Computed values

With GGA-PBE, we obtain for alpha-cristobalite SiO₂ a unit cell volume (12 atoms) of 183.4 Å³ and a volume per atom of 15.29 Å³.
Calculations on orthorhombic PbMgPAs (I2₁2₁2₁) with PET-MAD-S 1.6+D3(BJ) (machine-learned potential) yield a unit cell volume of 438.7 Å³ and a number of formula units Z of 4.
Calculations on orthorhombic Pd₂IrV₃ (Pmma) with GGA-PBE yield a unit cell volume (Z = 2) of 169.6 Å³.
Calculations on MgAgInAl (Cm) with r²SCAN yield a unit cell volume (Z = 2) of 168.0 Å³.
With PET-OMAD-S+D3(BJ) (machine-learned potential), we obtain for trigonal HgYCsBr₆ (P312) (remark: doubtful: it relaxed to a cell whose proportions differ from the given one's by over 8%) a unit cell volume of 324.3 Å³ and a number of formula units Z of 1.
With HSE, we obtain for Cu2B2S3Se (P1) a unit cell volume of 236.7 Å³ and a number of formula units Z of 2.
With PET-OMat-S (machine-learned potential), we obtain for Hf3TiIr6 (Amm2) a unit cell volume of 335.0 Å³, a number of atoms in the cell of 20 and a volume per atom of 16.75 Å³.
With r²SCAN, we obtain for Sc2MoN (Pmm2) a unit cell volume of 1232 Å³, a number of atoms in the cell of 80 and a volume per atom of 15.40 Å³.
Calculations on trigonal Mg₂PbI₆ (P3̄m1) with HSE06+D3 yield a unit cell volume of 311.6 Å³ and a number of atoms in the cell of 9.
Calculations on hexagonal Pd₃Nb₄ (P6/mmm) with PET-MAD-S 1.6 (machine-learned potential) yield a unit cell volume of 116.7 Å³, a number of atoms in the cell of 7 and a volume per atom of 16.67 Å³.
Calculations on YAl2N3 (P3m1) with CHGNet 0.3.0+D3(BJ) (machine-learned potential) yield a unit cell volume of 77.02 Å³, a number of formula units Z of 1 and a volume per atom of 12.84 Å³.
With GGA-PBEsol, we obtain for tetragonal LaMg (P4/nmm) a unit cell volume of 115.9 Å³, a number of formula units Z of 2 and a volume per atom of 28.97 Å³.
Calculations on rhombohedral SnSc₂Te (R3̄m) with r²SCAN yield a unit cell volume (hexagonal axes) of 309.7 Å³ and a number of formula units Z of 3.
Calculations on cubic VTl₃S₄ (I4̄3m) with r2SCAN+rVV10 yield a unit cell volume (16 atoms) of 422.2 Å³.
With r²SCAN, we obtain for monoclinic Pb₂CdMgO₄ (Pm) a unit cell volume of 146.5 Å³ and a number of formula units Z of 1.
With r²SCAN, we obtain for La2NiPaS5 (Cmc21) a unit cell volume of 789.5 Å³ and a number of atoms in the cell of 36.
With r²SCAN, we obtain for beta-Cu₃Ti a unit cell volume of 100.8 Å³, a number of formula units Z of 2 and a volume per atom of 12.60 Å³.
With r2SCAN+rVV10, we obtain for tetragonal Ba₂GeSb₄S₁₀ (P4₂/mbc) a unit cell volume of 1761 Å³ and a number of formula units Z of 4.
With r²SCAN, we obtain for trigonal Al₃Pt₂ (P3̄m1) a unit cell volume (5 atoms) of 79.68 Å³ and a volume per atom of 15.94 Å³.
With r2SCANh, we obtain for tetragonal Bi₁₆TcBa₃₉O₁₆ (I4/mmm) a unit cell volume of 4959 Å³ and a number of formula units Z of 2.
Calculations on Ga3Te2 (P3m1) with r2SCAN+rVV10 yield a unit cell volume of 287.0 Å³ and a number of formula units Z of 2.
With GGA-PBEsol, we obtain for orthorhombic HfSc₂Se₄ (Cmmm) a unit cell volume of 301.6 Å³, a number of atoms in the cell of 14 and a volume per atom of 21.54 Å³.
With HISS, we obtain for monoclinic NiMg₅O₆ (C2/m) a unit cell volume (Z = 2) of 219.2 Å³.
Calculations on hexagonal AgLuLi (P6̄2m) with r²SCAN yield a unit cell volume (Z = 3) of 188.2 Å³.
Calculations on L12 InAg₃ with WC yield a unit cell volume (4 atoms) of 72.75 Å³ and a volume per atom of 18.19 Å³.
Calculations on PtPdPb4 (P4/mmm) with AM05 yield a unit cell volume of 149.2 Å³ and a number of formula units Z of 1.
With revPBE+D3, we obtain for L10 PtMn a unit cell volume of 28.06 Å³, a number of atoms in the cell of 2 and a volume per atom of 14.03 Å³.
Calculations on monoclinic BiLaNa₂Se₂S₂ (P2/m) with r²SCAN yield a unit cell volume of 210.6 Å³ and a number of formula units Z of 1.
With GGA-PBEsol, we obtain for monoclinic AlAg₂ (P2₁/m) a unit cell volume (6 atoms) of 97.34 Å³ and a volume per atom of 16.22 Å³.
With GGA-PBEsol, we obtain for hexagonal PtBaO₃ (P6₃/mmc) a unit cell volume of 151.0 Å³ and a number of atoms in the cell of 10.
With r2SCAN+rVV10, we obtain for hexagonal AgCaSb (P6₃mc) a unit cell volume (6 atoms) of 147.4 Å³.
Calculations on orthorhombic Mo₄Ta₄Nb (Imm2) with r2SCAN+D3(BJ) yield a unit cell volume (Z = 2) of 298.4 Å³ and a volume per atom of 16.58 Å³.